Computed values

Compound & Symmetry & Functional & Anisotropy field [T] & Magnetic hardness parameter κ & Magnetization due to electron spin [T] \\
\hline
Fe$_3$S & I-4 & r2SCAN + SOC & 0.12 & 0.17 & 2.00 \\